First-principles data

r2SCAN gives Zn(H2PO2)2·H2O (space group P21/c, No. 14) a mean Bader effective charge QB of Zn of 1.47 e, a mean Bader effective charge QB of H of -0.17 e, a mean Bader effective charge QB of P of 3.43 e and a mean Bader effective charge QB of O of -1.46 e. rev-vdW-DF2 gives a two-dimensional crystal of NbMoS4 (space group Cm, No. 8) (2 layers) a cleavage energy of 0.47 J m-2. r2SCAN gives Bi3O3S (space group R-3) (remark: has imaginary modes) a wavenumber of the most imaginary phonon mode of -42 cm-1. r²SCAN+U predicts that MnFe3In4O12 (space group P63/mmc, No. 194) (remark: the magnetic order is undecided) has a net spin moment of 0.00 μB per atom. r2SCAN gives UFe2Si2 (space group I4/mmm, No. 139) a net spin moment of 0.30 μB per atom. r2SCAN gives Nb3Mn (space group Immm, No. 71) a CIE L* of 84, a CIELAB a* (+ red, − green) of 1, a CIELAB b* (+ yellow, − blue) of 5 and a chroma (C*ab) of 5. rev-vdW-DF2 gives NaSn2As2 (space group R-3m, No. 166) a ΔHf of -0.28 eV/atom. PBEsol gives HfReB2 (space group Amm2, No. 38) an average volume per atom of 10.9 Å^3/atom. r2SCAN gives Tl6UO6 (space group R-3) an elastic modulus c11 of 47.0 GPa, an elastic modulus c12 of 18.5 GPa, an elastic modulus c13 of 17.4 GPa, an elastic modulus c33 of 43.3 GPa, an elastic modulus c44 of 10.7 GPa and an elastic modulus c14 of -0.9 GPa. r2SCAN predicts that Ti4Ga2AlGe5 (space group I-4m2, No. 119) has a R at λ = 450 nm of 49 %, a R at λ = 550 nm of 53 %, a R at λ = 633 nm of 52 % and a R at λ = 650 nm of 52 %. r²SCAN shifted to the HSE06 gap predicts that Tl2CeCu2S4 (space group C2/m, No. 12) has a computed absorption threshold measured from the band-gap energy of 0.25 eV, a direct optical absorption onset E_onset at 10 μm⁻¹ of 2.04 eV, an optical absorption coefficient for vertical transitions at a wavelength of 589 nm of 9.5 per μm and a η_max of an ideal 0.5 μm thick solar cell (direct transitions only) of 23.5 %. PET-OMat-S (machine-learned potential) gives TiNb4 (space group C2/m, No. 12) (+0.8% uniaxial strain along [100]) an average volume per atom of 18.1 Å^3/atom. r2SCAN predicts that the (001) YZrRe2Os2 surface (space group Cmc21, No. 36) has a surface energy γ of 2.54 J m-2. r²SCAN+U predicts that Cu3MgFe8O16 (space group P-4m2) has a net spin moment of 1.32 μB per atom. r2SCAN predicts that BaHfIr (space group P4/nmm, No. 129) has a principal component of the electric field gradient at the barium site of 2.43 ×10²¹ V/m², a Ba quadrupolar asymmetry parameter ηQ of 0.00, an unsigned quadrupole coupling constant (QCC) of Ba of 13.9 MHz, a highest pure quadrupole resonance frequency of barium of 6.94 MHz and a Hf quadrupolar asymmetry parameter ηQ of 0.00. r2SCAN gives KCa(CO3)F (space group P-6m2, No. 187) an E above hull of 0.0 meV per atom, a cohesive energy (E_coh) of 5.47 eV/atom and a volumetric mass density of 2.64 g/cm3.